Simulation summary

Q: What does PET-MAD-S 1.6 (machine-learned potential) give for monoclinic Sc2PSe (C2/m)?
A: The cell volume V (8 atoms) is 156.2 Å³ and the volume per atom is 19.53 Å³.